Q: What does DFT-r2SCAN give for Mg5In2 [Ibam]?
A: The energy below which phonons contribute half of the electrical resistivity at 77 K is 9.0 meV.